First-principles data

Crystal & Space group & System & Theory & Result \\
\hline
CdHgZnTe$_{3}$ & Imm2 & ε$_{biax}$ = -3% in the (001) plane & GGA-PBEsol & energy relative to the unstrained cell 9.268 meV/atom; mean in-plane stress, positive in tension -1.552 GPa \\
rutile SnO$_{2}$ & - & ε$_{biax}$ = -1% in the (001) plane & PBEsol+D3 & energy relative to the unstrained cell 2.092 meV/atom; mean in-plane stress, positive in tension -2.692 GPa \\
MgO & - & (111) plane strained biaxially by +2%, remaining dimensions unchanged & PET-OMAD-S (machine-learned potential) & energy relative to the unstrained cell 9.265 meV/atom; mean in-plane stress, positive in tension 7.455 GPa \\
CaC$_{2}$-I & I4/mmm & uniaxial [110] strain of +1.5% & r²SCAN & energy relative to the unstrained cell 1.061 meV/atom; uniaxial stress, positive in tension 1.490 GPa \\
CaZn$_{2}$Sb$_{2}$ & P-3m1 & ε$_{biax}$ = +2% in the (0001) plane & GGA-PBEsol & energy relative to the unstrained cell 6.343 meV/atom; mean in-plane stress, positive in tension 2.020 GPa \\
In$_{4}$AlGa$_{3}$P$_{6}$As$_{2}$ & Pm & (001) plane strained biaxially by -2.4%, remaining dimensions unchanged & SevenNet-l3i5 (machine-learned potential) & energy relative to the unstrained cell 12.52 meV/atom; mean in-plane stress, positive in tension -3.546 GPa \\
ordered Sn$_{0.5}$Si$_{0.5}$O$_{2}$ & I-4 & uniaxial [001] strain of -1.2% & GGA-PBEsol & energy relative to the unstrained cell 0.231 meV/atom; uniaxial stress, positive in tension -0.254 GPa \\
ordered Sc$_{0.5}$Al$_{0.5}$N & R-3m & ε$_{biax}$ = +1.6% in the (0001) plane & PET-OMAD-S+D3(BJ) (machine-learned potential) & energy relative to the unstrained cell 8.115 meV/atom; mean in-plane stress, positive in tension 8.331 GPa \\
rock-salt SrO & Fm-3m & -1% biaxial strain in the (111) plane & PET-MAD-S 1.6+D3(BJ) (machine-learned potential) & energy relative to the unstrained cell 2.130 meV/atom; mean in-plane stress, positive in tension -1.964 GPa \\
cubic BAs & - & ε$_{biax}$ = +1.5% in the (001) plane & PBE+D3 & energy relative to the unstrained cell 5.606 meV/atom; mean in-plane stress, positive in tension 4.300 GPa \\
BN & F-43m & uniaxial [001] strain of +2.4% & GGA-PBE & energy relative to the unstrained cell 7.411 meV/atom; uniaxial stress, positive in tension 17.28 GPa \\
W$_{3}$MoTeSe$_{7}$ & Pm & ε$_{biax}$ = +3% in the (001) plane & MACE-MPA-0+D3(BJ) (machine-learned potential) & energy relative to the unstrained cell 24.02 meV/atom; mean in-plane stress, positive in tension 5.757 GPa \\
Ga$_{3}$NO$_{3}$ & R-3m & uniaxial [11-20] strain of +1% & GGA-PBE & energy relative to the unstrained cell 0.776 meV/atom; uniaxial stress, positive in tension 2.451 GPa \\
GaAs & - & ε$_{biax}$ = -4.5% in the (111) plane & GFN1-xTB (tight binding) & energy relative to the unstrained cell 40.07 meV/atom; mean in-plane stress, positive in tension -6.465 GPa \\
ordered Ge$_{0.5}$Si$_{0.5}$O$_{2}$ & Cmmm & uniaxial [001] strain of -1% & PBE+D3(BJ) & energy relative to the unstrained cell 1.415 meV/atom; uniaxial stress, positive in tension -5.034 GPa \\
CaMg2Sb2 & P-3m1 & -1% biaxial strain in the (0001) plane & PET-OMat-S (machine-learned potential) & energy relative to the unstrained cell 1.667 meV/atom; mean in-plane stress, positive in tension -0.936 GPa \\